Simulation summary

C$_{13}$H$_{17}$I$_{2}$N$_{5}$O$_{2}$Pt (space group P-1)
functional: HSE06+D3(BJ)
conventional cell volume: 971.5 Å³
number of formula units Z: 2